Computed values

Within rVV10, As5P3 [No. 156] (+3% uniaxial strain along [11-20], other dimensions held) is found to have a density of states N(E) averaged over approximately E_F ± 0.2 eV of 0.147 states/eV per atom, a total energy per atom referenced to zero strain of 7.267 meV per atom and an applied uniaxial stress (σ > 0 for tension) of 2.993 GPa. Ba4Rh2Au2CN [No. 139] was studied in r2SCAN, where its density of states N(E) averaged over approximately E_F ± 0.2 eV equals 0.315 states/eV per atom, its Hill-averaged shear modulus G_H equals 26.80 GPa, its Hill-averaged Young's modulus equals 70.20 GPa, its stiffness matrix element C11 equals 82.66 GPa, its stiffness matrix element C12 equals 44.37 GPa and its stiffness matrix element C13 equals 25.45 GPa. Within LDA, HfTiMnRh [P4mm] is found to have a density of states N(E) averaged over approximately E_F ± 0.2 eV of 0.262 states/eV per atom and an average Fermi velocity of 4.002 10⁵ m/s. Hf2Ge [I4/mcm] (+0.8% biaxial strain in the (110) plane) was studied in HISS+SOC (remark: doubtful), where its density of states N(E) averaged over approximately E_F ± 0.2 eV equals 0.340 states/eV per atom.